DFT results

zinc indium aluminum oxide glass (In/(Zn+In+Al) = 0.34, Al/(Zn+In+Al) = 0.13)
functional: r2SCAN+rVV10
remark: a learned potential made the glass
Cahill-Pohl minimum thermal conductivity at 300 K: 0.96 W/(m·K)
Cahill–Pohl κ_min in the high-temperature limit: 1.1 W/(m·K)
longitudinal speed of sound: 5.29 km/s
shear wave velocity: 2.63 km/s

Ge–Te–Se–S glass (21 at.% Ge, 12 at.% Te, 47 at.% Se and 20 at.% S)
functional: r2SCAN+rVV10
remark: a learned potential made the glass; its conductivities tend to be high
Cahill-Pohl minimum thermal conductivity at 300 K: 0.25 W/(m·K)
Cahill–Pohl κ_min in the high-temperature limit: 0.26 W/(m·K)
longitudinal speed of sound: 2.17 km/s
shear wave velocity: 1.18 km/s

Hf-Ti-O glass (cation ratio Hf:Ti = 93:7)
functional: r2SCAN+rVV10
remark: a learned potential made the glass
Cahill-Pohl minimum thermal conductivity at 300 K: 0.89 W/(m·K)
Cahill–Pohl κ_min in the high-temperature limit: 0.99 W/(m·K)
longitudinal speed of sound: 4.68 km/s
shear wave velocity: 2.38 km/s

hafnium silicon aluminum oxide glass (Si/(Hf+Si+Al) = 0.25, Al/(Hf+Si+Al) = 0.09)
functional: r2SCAN+rVV10
remark: a learned potential made the glass
Cahill-Pohl minimum thermal conductivity at 300 K: 0.92 W/(m·K)
Cahill–Pohl κ_min in the high-temperature limit: 1.0 W/(m·K)
longitudinal speed of sound: 4.82 km/s
shear wave velocity: 2.51 km/s

Si–Te–S glass (11 at.% Si, 57 at.% Te and 32 at.% S)
functional: r2SCAN+rVV10
remark: a learned potential made the glass; the alloy has partly unmixed; its conductivities tend to be high
Cahill-Pohl minimum thermal conductivity at 300 K: 0.26 W/(m·K)
Cahill–Pohl κ_min in the high-temperature limit: 0.26 W/(m·K)
longitudinal speed of sound: 2.29 km/s
shear wave velocity: 1.24 km/s

AlYON glass (22.4 at.% Al, 19 at.% Y, 51.6 at.% O and 7 at.% N)
functional: r2SCAN+rVV10
remark: a learned potential made the glass
Cahill-Pohl minimum thermal conductivity at 300 K: 1.1 W/(m·K)
Cahill–Pohl κ_min in the high-temperature limit: 1.3 W/(m·K)
longitudinal speed of sound: 6.34 km/s
shear wave velocity: 3.34 km/s

amorphous Hf93Ge7 oxide
functional: r2SCAN+rVV10
remark: a learned potential made the glass
Cahill-Pohl minimum thermal conductivity at 300 K: 0.87 W/(m·K)
Cahill–Pohl κ_min in the high-temperature limit: 0.96 W/(m·K)
longitudinal speed of sound: 4.53 km/s
shear wave velocity: 2.38 km/s

Hf-Si-O glass (cation ratio Hf:Si = 78:22)
functional: r2SCAN+rVV10
remark: a learned potential made the glass
Cahill-Pohl minimum thermal conductivity at 300 K: 0.88 W/(m·K)
Cahill–Pohl κ_min in the high-temperature limit: 0.97 W/(m·K)
longitudinal speed of sound: 4.53 km/s
shear wave velocity: 2.47 km/s

amorphous Hf53Ti25Si22 oxide
functional: r2SCAN+rVV10
remark: a learned potential made the glass
Cahill-Pohl minimum thermal conductivity at 300 K: 0.98 W/(m·K)
Cahill–Pohl κ_min in the high-temperature limit: 1.1 W/(m·K)
longitudinal speed of sound: 5.04 km/s
shear wave velocity: 2.74 km/s

Ge–As–Se–S glass (50 at.% Ge, 17 at.% As, 24 at.% Se and 9 at.% S)
functional: r2SCAN+rVV10
remark: a learned potential made the glass; its conductivities tend to be high
Cahill-Pohl minimum thermal conductivity at 300 K: 0.43 W/(m·K)
Cahill–Pohl κ_min in the high-temperature limit: 0.44 W/(m·K)
longitudinal speed of sound: 3.24 km/s
shear wave velocity: 1.81 km/s

Si0.228C0.489N0.283:H glass (8 at.% H, ρ = 2.887 g/cm³)
functional: r2SCAN+rVV10
remark: a learned potential made the glass; the alloy has partly unmixed
Cahill-Pohl minimum thermal conductivity at 300 K: 1.8 W/(m·K)
Cahill–Pohl κ_min in the high-temperature limit: 3.1 W/(m·K)
longitudinal speed of sound: 11.2 km/s
shear wave velocity: 6.33 km/s

indium silicon oxide glass (Si/(In+Si) = 0.12)
functional: r2SCAN+rVV10
remark: a learned potential made the glass
Cahill-Pohl minimum thermal conductivity at 300 K: 0.86 W/(m·K)
Cahill–Pohl κ_min in the high-temperature limit: 0.95 W/(m·K)
longitudinal speed of sound: 4.73 km/s
shear wave velocity: 2.39 km/s

Ge–As–Te–Se glass (46 at.% Ge, 17 at.% As, 24 at.% Te and 13 at.% Se)
functional: r2SCAN+rVV10
remark: a learned potential made the glass; its conductivities tend to be high
Cahill-Pohl minimum thermal conductivity at 300 K: 0.36 W/(m·K)
Cahill–Pohl κ_min in the high-temperature limit: 0.37 W/(m·K)
longitudinal speed of sound: 2.89 km/s
shear wave velocity: 1.62 km/s

zirconium barium oxide glass (Ba/(Zr+Ba) = 0.17)
functional: r2SCAN+rVV10
remark: a learned potential made the glass
Cahill-Pohl minimum thermal conductivity at 300 K: 0.92 W/(m·K)
Cahill–Pohl κ_min in the high-temperature limit: 1.0 W/(m·K)
longitudinal speed of sound: 5.33 km/s
shear wave velocity: 2.77 km/s

zirconium strontium oxide glass (Sr/(Zr+Sr) = 0.05)
functional: r2SCAN+rVV10
remark: a learned potential made the glass
Cahill-Pohl minimum thermal conductivity at 300 K: 1.1 W/(m·K)
Cahill–Pohl κ_min in the high-temperature limit: 1.3 W/(m·K)
longitudinal speed of sound: 6.01 km/s
shear wave velocity: 3.13 km/s

Si–Te–Se glass (16 at.% Si, 11 at.% Te and 73 at.% Se)
functional: r2SCAN+rVV10
remark: a learned potential made the glass; its conductivities tend to be high
Cahill-Pohl minimum thermal conductivity at 300 K: 0.25 W/(m·K)
Cahill–Pohl κ_min in the high-temperature limit: 0.25 W/(m·K)
longitudinal speed of sound: 2.16 km/s
shear wave velocity: 1.15 km/s

SiC glass (atomic ratio Si:C = 74:26, ρ = 2.414 g/cm³)
functional: r2SCAN+rVV10
remark: a learned potential made the glass
Cahill-Pohl minimum thermal conductivity at 300 K: 1.2 W/(m·K)
Cahill–Pohl κ_min in the high-temperature limit: 1.6 W/(m·K)
longitudinal speed of sound: 8.37 km/s
shear wave velocity: 5.21 km/s

amorphous Si39Ti31Nb30 oxide
functional: r2SCAN+rVV10
remark: a learned potential made the glass
Cahill-Pohl minimum thermal conductivity at 300 K: 0.92 W/(m·K)
Cahill–Pohl κ_min in the high-temperature limit: 1.0 W/(m·K)
longitudinal speed of sound: 4.91 km/s
shear wave velocity: 2.91 km/s

Ge–Te–Se glass (27 at.% Ge, 38 at.% Te and 35 at.% Se)
functional: r2SCAN+rVV10
remark: a learned potential made the glass; its conductivities tend to be high
Cahill-Pohl minimum thermal conductivity at 300 K: 0.25 W/(m·K)
Cahill–Pohl κ_min in the high-temperature limit: 0.25 W/(m·K)
longitudinal speed of sound: 2.22 km/s
shear wave velocity: 1.22 km/s

indium tin silicon oxide glass (Sn/(In+Sn+Si) = 0.31, Si/(In+Sn+Si) = 0.22)
functional: r2SCAN+rVV10
remark: a learned potential made the glass
Cahill-Pohl minimum thermal conductivity at 300 K: 0.91 W/(m·K)
Cahill–Pohl κ_min in the high-temperature limit: 1.0 W/(m·K)
longitudinal speed of sound: 4.97 km/s
shear wave velocity: 2.52 km/s

amorphous C60Si31H9 at 2.423 g/cm³
functional: r2SCAN+rVV10
remark: a learned potential made the glass
Cahill-Pohl minimum thermal conductivity at 300 K: 1.6 W/(m·K)
Cahill–Pohl κ_min in the high-temperature limit: 2.4 W/(m·K)
longitudinal speed of sound: 9.74 km/s
shear wave velocity: 5.76 km/s

amorphous Al66Mg22Zr12 oxide
functional: r2SCAN+rVV10
remark: a learned potential made the glass
Cahill-Pohl minimum thermal conductivity at 300 K: 1.3 W/(m·K)
Cahill–Pohl κ_min in the high-temperature limit: 1.7 W/(m·K)
longitudinal speed of sound: 7.20 km/s
shear wave velocity: 3.94 km/s

aluminum boron oxide glass (Al0.6B0.4O1.5)
functional: r2SCAN+rVV10
remark: a learned potential made the glass
Cahill-Pohl minimum thermal conductivity at 300 K: 1.3 W/(m·K)
Cahill–Pohl κ_min in the high-temperature limit: 1.7 W/(m·K)
longitudinal speed of sound: 6.98 km/s
shear wave velocity: 3.93 km/s

sodium aluminum silicon magnesium oxide glass (Al/(Na+Al+Si+Mg) = 0.31, Si/(Na+Al+Si+Mg) = 0.2, Mg/(Na+Al+Si+Mg) = 0.15)
functional: r2SCAN+rVV10
remark: a learned potential made the glass
Cahill-Pohl minimum thermal conductivity at 300 K: 1.1 W/(m·K)
Cahill–Pohl κ_min in the high-temperature limit: 1.3 W/(m·K)
longitudinal speed of sound: 5.83 km/s
shear wave velocity: 3.33 km/s

silicon lanthanum zirconium oxide glass (La/(Si+La+Zr) = 0.4, Zr/(Si+La+Zr) = 0.06)
functional: r2SCAN+rVV10
remark: a learned potential made the glass
Cahill-Pohl minimum thermal conductivity at 300 K: 0.87 W/(m·K)
Cahill–Pohl κ_min in the high-temperature limit: 0.96 W/(m·K)
longitudinal speed of sound: 4.90 km/s
shear wave velocity: 2.62 km/s

SiCaYON glass (28.5 at.% Si, 6.7 at.% Ca, 4.4 at.% Y, 40.5 at.% O and 19.9 at.% N)
functional: r2SCAN+rVV10
remark: a learned potential made the glass
Cahill-Pohl minimum thermal conductivity at 300 K: 1.2 W/(m·K)
Cahill–Pohl κ_min in the high-temperature limit: 1.4 W/(m·K)
longitudinal speed of sound: 6.62 km/s
shear wave velocity: 3.74 km/s

SiCaON glass (34.3 at.% Si, 3 at.% Ca, 45.2 at.% O and 17.6 at.% N)
functional: r2SCAN+rVV10
remark: a learned potential made the glass
Cahill-Pohl minimum thermal conductivity at 300 K: 1.2 W/(m·K)
Cahill–Pohl κ_min in the high-temperature limit: 1.4 W/(m·K)
longitudinal speed of sound: 6.79 km/s
shear wave velocity: 4.01 km/s

amorphous Hf35Al31Si26Zr8 oxide
functional: r2SCAN+rVV10
remark: a learned potential made the glass
Cahill-Pohl minimum thermal conductivity at 300 K: 1.0 W/(m·K)
Cahill–Pohl κ_min in the high-temperature limit: 1.2 W/(m·K)
longitudinal speed of sound: 5.31 km/s
shear wave velocity: 2.92 km/s

Ge–Sb–Se glass (9 at.% Ge, 30 at.% Sb and 61 at.% Se)
functional: r2SCAN+rVV10
remark: a learned potential made the glass; its conductivities tend to be high
Cahill-Pohl minimum thermal conductivity at 300 K: 0.26 W/(m·K)
Cahill–Pohl κ_min in the high-temperature limit: 0.27 W/(m·K)
longitudinal speed of sound: 2.27 km/s
shear wave velocity: 1.22 km/s

indium gallium zinc tin oxide glass (Ga/(In+Ga+Zn+Sn) = 0.21, Zn/(In+Ga+Zn+Sn) = 0.16, Sn/(In+Ga+Zn+Sn) = 0.1)
functional: r2SCAN+rVV10
remark: a learned potential made the glass
Cahill-Pohl minimum thermal conductivity at 300 K: 0.94 W/(m·K)
Cahill–Pohl κ_min in the high-temperature limit: 1.1 W/(m·K)
longitudinal speed of sound: 5.11 km/s
shear wave velocity: 2.59 km/s

amorphous La41Ti32Hf27 oxide
functional: r2SCAN+rVV10
remark: a learned potential made the glass
Cahill-Pohl minimum thermal conductivity at 300 K: 0.84 W/(m·K)
Cahill–Pohl κ_min in the high-temperature limit: 0.93 W/(m·K)
longitudinal speed of sound: 4.81 km/s
shear wave velocity: 2.43 km/s

indium tungsten magnesium oxide glass (W/(In+W+Mg) = 0.16, Mg/(In+W+Mg) = 0.13)
functional: r2SCAN+rVV10
remark: a learned potential made the glass
Cahill-Pohl minimum thermal conductivity at 300 K: 0.85 W/(m·K)
Cahill–Pohl κ_min in the high-temperature limit: 0.93 W/(m·K)
longitudinal speed of sound: 4.59 km/s
shear wave velocity: 2.34 km/s